MoTi in Cmmm
functional: LDA
conventional cell volume: 60.37 Å³
number of formula units Z: 2

Ge2Bi3SbSe8 in Pm
functional: r2SCAN+rVV10
conventional cell volume (Z = 1): 378.5 Å³
volume per atom: 27.04 Å³

Cd2Ba2AsSbF2 in P4mm
functional: PBEsol
unit cell volume (Z = 1): 190.2 Å³
volume per atom: 23.78 Å³

anti-CdI2-type tantalum hemicarbide
functional: PBEsol
volume of the unit cell (3 atoms): 40.83 Å³